Simulation summary

According to r2SCAN, Ru8Al in I4/mmm has a unit cell volume (18 atoms) of 249.2 Å³. According to AM05, tetragonal PbHgSSe in P4/mmm has a unit cell volume of 97.87 Å³ and a number of atoms in the cell of 4. According to r2SCAN, monoclinic CdMgSSe in Cm has a cell volume V (16 atoms) of 411.3 Å³. According to vdW-DF-C09, orthorhombic ZnIn₂Se₂S₂ in Cmm2 has a cell volume V (14 atoms) of 348.2 Å³ and a volume per atom of 24.87 Å³.